Simulation summary

At the HSE06 level, CuAlTe2 (space group Pmc21) shows a unit-cell volume of 221.3 Å³, a number of atoms in the cell of 8 and a volume per atom of 27.66 Å³.
According to SevenNet-0 (machine-learned potential), Nb2OC (space group Imm2) has a unit-cell volume of 91.90 Å³ and a number of formula units Z of 2.
At the HSE06+D3(BJ) level, C6H12S2 (space group P-1) shows a unit-cell volume of 403.4 Å³ and a number of atoms in the cell of 40.
At the SevenNet-l3i5 (machine-learned potential) level, cubic Ba2TlNbO6 (space group Fm-3m, cubic) shows a unit-cell volume of 628.5 Å³, a number of atoms in the cell of 40 and a volume per atom of 15.71 Å³.
At the PBEsol level, Ta4CN3 (space group Fmm2) shows a unit-cell volume of 345.4 Å³ and a number of atoms in the cell of 32.
At the r²SCAN+U level, triclinic Li3Co3(PO4)4 (space group P1, triclinic) shows a unit-cell volume (26 atoms) of 294.1 Å³ and a volume per atom of 11.31 Å³.
At the r2SCAN level, cubic Pb4PtS3 (space group Pm-3m, cubic) shows a unit-cell volume (Z = 1) of 201.0 Å³ and a volume per atom of 25.13 Å³.
According to r2SCAN, tetragonal Ti6PdCu2 (space group I4/mmm, tetragonal) has a unit-cell volume of 278.5 Å³ and a number of atoms in the cell of 18.